DFT results

- La2PdSi (Amm2), on the lattice of La2CuSi: PBEsol+DMFT γ 9.496 mJ/(mol K²)
- Ca₃Zn₂Bi₄ intermetallic (C2/m, No. 12): r²SCAN+rVV10 energy above the ground-state hull 33 meV atom⁻¹, crystal binding energy relative to isolated atoms 2.88 eV per atom, density of states at the Fermi energy 0.23 per eV per atom, γ_bare 4.95 mJ/(mol K²), crystal density 7.18 g cm⁻³, formation energy E_f calculated with spin–orbit coupling (SOC) -0.622 eV per atom
- C₄H₉NaO₇ (P1̄, No. 2): r²SCAN+rVV10 phonon entropy Sph(50 K) 27 J/(mol K), phonon entropy Sph(100 K) 84 J/(mol K), phonon entropy Sph(200 K) 189 J/(mol K), phonon entropy Sph(298 K) 275 J/(mol K), phonon entropy Sph(600 K) 485 J/(mol K), phonon entropy Sph(1000 K) 680 J/(mol K)
- La₈Bi₄SbTe₃ (R3̄m, No. 166): r²SCAN+rVV10 energy above the ground-state hull 4 meV atom⁻¹, crystal binding energy relative to isolated atoms 4.96 eV per atom, density of states at the Fermi energy 0.43 per eV per atom, γ_bare 16.2 mJ/(mol K²), crystal density 7.23 g cm⁻³, formation energy E_f calculated with spin–orbit coupling (SOC) -1.551 eV per atom
- TbHg₃ intermetallic (P6₃/mmc, No. 194): r2SCAN meta-GGA (remark: 4f levels left out) energy above the ground-state hull 0.0 meV atom⁻¹, density of states at the Fermi energy 0.46 per eV per atom, γ_bare 4.32 mJ/(mol K²), crystal density 13.52 g cm⁻³, formation energy E_f calculated with spin–orbit coupling (SOC) -0.464 eV per atom
- Hf6Co5Ir (Immm): r2SCAN meta-GGA energy above the ground-state hull 0.0 meV atom⁻¹, crystal binding energy relative to isolated atoms 6.28 eV per atom, density of states at the Fermi energy 0.42 per eV per atom, γ_bare 11.8 mJ/(mol K²), crystal density 13.28 g cm⁻³, formation energy E_f calculated with spin–orbit coupling (SOC) -0.542 eV per atom
- ZrTiNbAu intermetallic (P4mm, No. 99): PBEsol+DMFT γ 10.572 mJ/(mol K²)
- Magnéli phase V₅O₉ (P1̄, No. 2): HSE06, harmonic, at constant volume CV (298 K, harmonic, HSE06) 252 J/(mol K)
- K₅AuO₂Te (P4/mmm, No. 123): r²SCAN+rVV10 phonon entropy Sph(50 K) 55.8 J/(mol K), phonon entropy Sph(100 K) 144.0 J/(mol K), phonon entropy Sph(200 K) 267.3 J/(mol K), phonon entropy Sph(298 K) 348.3 J/(mol K), phonon entropy Sph(600 K) 499.5 J/(mol K), phonon entropy Sph(1000 K) 612.0 J/(mol K)
- MgSc₃Fe₂ intermetallic (P4/mmm, No. 123): PBEsol+DMFT γ 22.236 mJ/(mol K²)
- ZnInPS (R3m): r2SCAN meta-GGA phonon entropy Sph(50 K) 16.0 J/(mol K), phonon entropy Sph(100 K) 44.0 J/(mol K), phonon entropy Sph(200 K) 91.6 J/(mol K), phonon entropy Sph(298 K) 126.4 J/(mol K), phonon entropy Sph(600 K) 192.4 J/(mol K), phonon entropy Sph(1000 K) 242.4 J/(mol K)
- YGa₂ intermetallic (Imma, No. 74): r2SCAN meta-GGA energy above the ground-state hull 62 meV atom⁻¹, crystal binding energy relative to isolated atoms 3.98 eV per atom, density of states at the Fermi energy 0.48 per eV per atom, γ_bare 3.39 mJ/(mol K²), crystal density 6.29 g cm⁻³
- strontium aluminum germanide (Sr₂AlGe₃) (P3m1, No. 156): r²SCAN, harmonic high-to-low edge ratio of the lowest-lying vibrational band gap at the r2SCAN level (1 if no gap opens) 1.09, vibrational zero-point energy at the r²SCAN level 27.7 meV atom⁻¹, r2SCAN vibrational entropy at 298 K 225.6 J/(mol K)
- FeCoSn₂ intermetallic (P4/mmm, No. 123): PBEsol+DMFT γ 35.328 mJ/(mol K²)
- scandium ruthenium silicide (ScRuSi₂) (Pnma, No. 62): r2SCAN meta-GGA energy above the ground-state hull 62 meV atom⁻¹, crystal binding energy relative to isolated atoms 5.70 eV per atom, density of states at the Fermi energy 0.51 per eV per atom, γ_bare 4.84 mJ/(mol K²), crystal density 5.44 g cm⁻³
- Sr₂NiPt₂ intermetallic (Immm, No. 71): r2SCAN meta-GGA energy above the ground-state hull 59 meV atom⁻¹, crystal binding energy relative to isolated atoms 4.58 eV per atom, density of states at the Fermi energy 0.45 per eV per atom, γ_bare 5.30 mJ/(mol K²), crystal density 9.34 g cm⁻³, formation energy E_f calculated with spin–orbit coupling (SOC) -0.637 eV per atom
- strontium platinum germanide (SrPt₄Ge₂) (P4₂/mnm, No. 136): r2SCAN meta-GGA energy above the ground-state hull 23 meV atom⁻¹, crystal binding energy relative to isolated atoms 5.31 eV per atom, density of states at the Fermi energy 0.41 per eV per atom, γ_bare 6.72 mJ/(mol K²), crystal density 13.54 g cm⁻³, formation energy E_f calculated with spin–orbit coupling (SOC) -0.675 eV per atom
- Y2FeO5 (Pnma): r²SCAN+U energy above the ground-state hull 57 meV atom⁻¹, density of states at the Fermi energy 0.06 per eV per atom, γ_bare 1.20 mJ/(mol K²), crystal density 4.93 g cm⁻³
- iron aluminum silicide (FeAl₆Si₂) (P6̄2m, No. 189), (101̄0) surface plane, 17.3-Å-thick slab: PBEsol+DMFT γ 6.921 mJ/(mol K²)
- Sc4As3Sb (Cmmm): GGA-PBEsol frequency of the lowest Γ-point optical mode (negative values denote imaginary frequencies) 94.13 cm-1, mean linear expansion coefficient α at 300 K 11.18 10⁻⁶/K, thermodynamic Grüneisen parameter γth at 300 K 1.566, Cp at 300 K 190.72 J/(mol K), entropy (298.15 K) 248.40 J/(mol K)
- nickel aluminum germanide (Ni₆AlGe) (P4/mmm, No. 123): r2SCAN meta-GGA energy above the ground-state hull 41 meV atom⁻¹, crystal binding energy relative to isolated atoms 4.72 eV per atom, density of states at the Fermi energy 0.65 per eV per atom, γ_bare 12.16 mJ/(mol K²), crystal density 8.51 g cm⁻³
- PdNiGaAl intermetallic (P4mm, No. 99): PBEsol+DMFT γ 3.580 mJ/(mol K²)
- Ti₂Cu₃ intermetallic (P4/nmm, No. 129), +1.2% (001) biaxial strain: PBEsol+DMFT γ 13.105 mJ/(mol K²)
- Co₂HfGa intermetallic (P4/mmm, No. 123), +1.5% (001) biaxial strain: PBEsol+DMFT γ 14.136 mJ/(mol K²)
- La₃Pt₄Ga₂ intermetallic (C2/m, No. 12): r2SCAN meta-GGA energy above the ground-state hull 64 meV atom⁻¹, crystal binding energy relative to isolated atoms 5.57 eV per atom, density of states at the Fermi energy 0.58 per eV per atom, γ_bare 12.24 mJ/(mol K²), crystal density 11.06 g cm⁻³, formation energy E_f calculated with spin–orbit coupling (SOC) -1.083 eV per atom
- Mn3Ni (I4/mmm): PBEsol+DMFT γ 28.340 mJ/(mol K²)
- TaRh intermetallic (R3̄m, No. 166): PBEsol+DMFT γ 6.318 mJ/(mol K²)
- palladium nickel indium antimonide (PdNi₂InSb) (P3m1, No. 156), +3% biaxial strain parallel to (0001), zero out-of-plane strain: PBEsol+DMFT γ 9.090 mJ/(mol K²)
- La₆SnP₂Se₃ (C2/m, No. 12): r²SCAN+rVV10 energy above the ground-state hull 32 meV atom⁻¹, crystal binding energy relative to isolated atoms 5.60 eV per atom, density of states at the Fermi energy 0.35 per eV per atom, γ_bare 10.0 mJ/(mol K²), crystal density 5.92 g cm⁻³, formation energy E_f calculated with spin–orbit coupling (SOC) -1.930 eV per atom
- Hf₂Au₈Al intermetallic (Immm, No. 71): r2SCAN meta-GGA energy above the ground-state hull 57 meV atom⁻¹, crystal binding energy relative to isolated atoms 4.37 eV per atom, density of states at the Fermi energy 0.28 per eV per atom, γ_bare 7.3 mJ/(mol K²), crystal density 16.39 g cm⁻³, formation energy E_f calculated with spin–orbit coupling (SOC) -0.423 eV per atom
- Ni3Cd (P63/mmc): PBEsol+DMFT γ 46.60 mJ/(mol K²)
- CaScMg₄ intermetallic (F4̄3m, No. 216): r2SCAN meta-GGA energy above the ground-state hull 55 meV atom⁻¹, crystal binding energy relative to isolated atoms 2.19 eV per atom, density of states at the Fermi energy 0.72 per eV per atom, γ_bare 10.14 mJ/(mol K²), crystal density 1.97 g cm⁻³